Computed values

compound & symmetry & theory & remark & result \\
\hline
SbSeI & C2/m & r2SCAN+D4 & - & total magnetic moment per formula unit 0.00 μB \\
TaB6 & #194 & r²SCAN & - & net magnetic moment 0.00 μB/formula unit \\
V3S4Se2 & #164 & LDA (VWN) & doubtful & magnetic moment 0.00 μB per formula unit \\
MgCo6Ga6 & Immm & r²SCAN & - & total magnetic moment 9.09 μB per formula unit \\
CuMnF4 & #12 & HSE & - & net magnetic moment 4.00 μB/formula unit \\
LiCaN & #194 & r²SCAN & - & total magnetic moment 0.00 μB per formula unit \\
Sc2Ni3 & #64 & r²SCAN & - & magnetic moment 0.00 μB/formula unit \\
TlFeCl4 & #146 & r2SCAN+U+rVV10 & - & net moment 0.00 μB/formula unit \\
L12 TiCo3 & Pm-3m & GGA-PBEsol & doubtful & magnetic moment 2.37 μB/formula unit \\
CuNiO2 & #67 & r2SCAN+U & - & total magnetic moment 0.00 μB/formula unit \\
Fe3Pt2Co3 & #115 & r²SCAN & another spin order may be lower & total magnetization 15.28 μB per formula unit \\
FeNbO4 & #12 & r2SCAN+U & - & total spin moment 0.00 μB/formula unit \\
NdSBr & #129 & LDA & another spin order may be lower & magnetic moment 3.12 μB per formula unit \\
PaOCl3 & #12 & r2SCAN+rVV10 & - & magnetic moment 0.00 μB per formula unit \\
SrMnCuP2 & #119 & HSE & not the ground state & total magnetic moment 4.0 μB/formula unit \\
TaRe2SnSe3S5 & #156 & rVV10 & - & net moment 0.00 μB/formula unit \\